Calculated properties

Crystal, Space group, Method, Result
Bi2PoO4Cl2, I4/mmm, r2SCAN+rVV10, volume of the conventional unit cell (18 atoms) 303.1 Å³; volume per atom 16.84 Å³
Cs2TeBr4I2, I4/mmm, r²SCAN, unit-cell volume 737.2 Å³; number of atoms in the cell 18
Al2Ga9In, P4/mmm, r²SCAN, volume of the conventional unit cell 219.0 Å³; number of atoms in the cell 12
InScY2N4, Cmmm, HSE, unit cell volume (16 atoms) 212.7 Å³
Zn5Hg3S8, P3m1, PET-OMat-S (machine-learned potential), unit cell volume 361.5 Å³; number of formula units Z 1
AuRh2Ba6, C2/m, r²SCAN, unit-cell volume 799.7 Å³; number of formula units Z 2; volume per atom 44.43 Å³
SrZnSbF, P4/nmm, PET-OMAD-S (machine-learned potential), unit cell volume (8 atoms) 169.0 Å³; volume per atom 21.13 Å³
CuIrTi6, Pm-3, r²SCAN, unit-cell volume (Z = 1) 124.4 Å³
AgK4Cl5, Immm, GGA-PBE, cell volume V 599.7 Å³; number of atoms in the cell 20
W5Ge3, I4/mcm, r²SCAN, unit cell volume 483.5 Å³; number of atoms in the cell 32
SbSeCl, C2/m, r2SCAN+D4, unit-cell volume (12 atoms) 336.4 Å³
gadolinium oxyselenide (Gd2O2Se), P-3m1, GGA-PBE, cell volume (5 atoms) 91.37 Å³; volume per atom 18.27 Å³
hexagonal trilithium antimonide, P63/mmc, r²SCAN, unit-cell volume 157.9 Å³; number of formula units Z 2
In2Ir2O7, Fd-3m, HSE, unit-cell volume (88 atoms) 991.9 Å³
WMoO6, P4mm, WC, conventional cell volume 112.1 Å³; number of formula units Z 1
Bi2Zr3, R-3m, r²SCAN, "unit cell volume (hexagonal axes, 30 atoms) 780.2 Å³"